{"formula": "BaAs2O6", "sg": "C2/c", "case": "conduction electrons", "xc": "HSE06+SOC", "maximum power factor divided by relaxation time at 300 K [×10¹⁰ W/(m K² s)]": 2.9, "maximum power factor divided by relaxation time at 600 K [×10¹⁰ W/(m K² s)]": 7.8, "maximum power factor divided by relaxation time at 900 K [×10¹⁰ W/(m K² s)]": 13}